DFT results

With PET-OMat-S (machine-learned potential), we obtain for LuFeSi (space group Cmcm) a VRH shear modulus G of 60.04 GPa, a Hill-averaged Young's modulus of 153.6 GPa, a total-energy difference E − E_Pnma of 42.51 meV/atom, a VRH Poisson's ratio of 0.279, a polycrystalline P-wave velocity of 4.711 km s⁻¹ and a polycrystalline transverse sound velocity of 2.609 km s⁻¹.
Calculations on the (110) surface of HfVAu4 (space group P4/mmm) (4.9 Å film) with DFT (PBEsol) yield a magnetic moment per atom of 0.33 μB per atom.